- Pt2Bi3Sb (space group P21): HSE06 with spin-orbit coupling narrowing of HSE06's band gap by spin-orbit coupling 0.00 eV, band gap by HSE06 without spin-orbit coupling 0.00 eV